Computed values

Hf<sub>2</sub>NiCu<sub>3</sub>Ga<sub>2</sub> intermetallic (space group P3m1) / r²SCAN / E_above_hull 29 meV/atom / cohesive energy per atom 4.74 eV per atom / total DOS at the Fermi energy 0.40 per eV per atom / γ<sub>band</sub> 7.44 mJ/(mol K²) / theoretical density 10.56 g/cm^3 / SOC-corrected formation energy -0.397 eV per atom